| crystal | symmetry | functional | result |
|---|---|---|---|
| triclinic SnSbSeF₃ | P1 | r²SCAN | unit cell volume (Z = 1) 130.3 Å³ |
| cubic Rb₃KH₄ | Pm3̄m | rev-vdW-DF2 | unit cell volume 194.2 Å³; number of formula units Z 1 |
| rhombohedral HfTiC | R3m | PET-MAD-S 1.6 (machine-learned potential) | unit cell volume (hexagonal axes) 132.3 Å³; number of atoms in the cell 9 |
| trigonal Mg₃Cd₂HgTe₆ | P3m1 | HSE | unit cell volume (12 atoms) 414.6 Å³ |